First-principles data

| Crystal | Symmetry | Functional | Remark | Magnetic moment [μB/formula unit] |
|---|---|---|---|---|
| Li₁₁Zr₂₄N₃₆ | Pmmm | r2SCAN | - | 0.00 |
| Mn4FeAl5 | P4/mmm | r2SCAN | - | 0.00 |
| MgCd₄Te₅ | I4̄m2 | HSEsol | - | 0.00 |
| Ti4CoAu | P4/mmm | PBEsol+SOC | - | 0.38 |
| HgZn4S5 | R3m | r2SCAN+rVV10 | - | 0.00 |
| NpI3 | Cmcm | r2SCAN+rVV10 | - | 0.00 |
| Ag2HgSnTe4 | I-42m | r2SCAN+rVV10 | - | 0.00 |
| calcium silicon nitride | I4̄2d | r2SCAN | - | 0.00 |
| NpAl₄ | Imma | SOGGA | not the ground state | 4.05 |
| TaNCl | P2₁/m | r2SCAN+rVV10 | - | 0.00 |
| NiO | Fm-3m | WC | not the ground state | 1.58 |
| Ni₅Rh₂O₈ | Immm | r2SCAN+U | the magnetic order is undecided | 2.00 |
| 1T-vanadium diselenide | - | LAK | - | 1.05 |
| Gd₂Li₂In | P4/mbm | r2SCAN | another spin order may be lower | 16.68 |
| KNa₃H₄ | Pm3̄m | rev-vdW-DF2 | - | 0.00 |
| Mn2RuGaN | P4/mmm | rMS-RPBEl | another spin order may be lower | 5.37 |
| Mg₂ZnS₃ | Cmc2₁ | HSEsol | - | 0.00 |
| MnNiV₂O₇ | C2 | r2SCAN+rVV10 | not the ground state | 7.00 |
| W2HfVN4 | R3m | PBEsol | another spin order may be lower | 0.60 |
| Ba2ScIrO6 | Fm-3m | r2SCAN | - | 2.0 |
| HoCo₂Si₂ | I4/mmm | PBEsol | other calculations of this phase find no net moment | 3.80 |
| HfZrVSe₆ | R3 | HISS | another spin order may be lower | 1.57 |
| RhPd₃Cu₂ | P4/mmm | r2SCAN | - | 1.77 |
| Nb2Pd9In | P4/mmm | r2SCAN | - | 0.5 |